tetragonal Cd5S4Se (space group I-4, no. 82) / Stillinger-Weber (force field) / volume of the conventional unit cell (20 atoms): 507.7 Å³
rhombohedral InB3N2As2 (space group R3m, no. 160) / PBEsol / cell volume V (hexagonal axes, 24 atoms): 294.7 Å³
tetragonal HfTi3 (space group P4/mmm, no. 123) / BLYP / unit cell volume: 76.77 Å³ / number of formula units Z: 1 / volume per atom: 19.19 Å³
LiBiF4 (space group P4/nbm) / r2SCAN+U / volume of the unit cell: 153.4 Å³ / number of formula units Z: 2 / volume per atom: 12.78 Å³
Janus SnSSe (space group P3m1, no. 156) / PBE+D3(BJ) / cell volume V: 71.77 Å³ / number of formula units Z: 1 / volume per atom: 23.92 Å³
hexagonal WB4 (space group P6_3/mmc, no. 194) / PBEsol / volume of the conventional unit cell (10 atoms): 81.72 Å³ / volume per atom: 8.171 Å³
hexagonal InYAl (space group P6_3/mmc, no. 194) / LDA / cell volume (6 atoms): 129.7 Å³
Ba2AuCuAs2 (space group Amm2) / HSEsol / conventional cell volume: 306.9 Å³ / number of atoms in the cell: 12
tetragonal RuOsGe3 (space group P-4c2, no. 116) / r2SCAN+rVV10 / unit cell volume: 304.8 Å³ / number of atoms in the cell: 20
triclinic CaZrSiGeO7 (space group P1, no. 1) / HSE06 / conventional cell volume (11 atoms): 142.8 Å³ / volume per atom: 12.98 Å³
cubic HfO2 / revPBE / unit cell volume (Z = 4): 134.2 Å³
orthorhombic Y5SbBi4 (space group Immm, no. 71) / r2SCAN / unit cell volume: 625.1 Å³ / number of atoms in the cell: 20